{"compound": "GeSiC", "space_group": "P3m1", "system": "at 6 GPa", "method": "HSE12s", "computed band-gap energy [eV]": 0.00}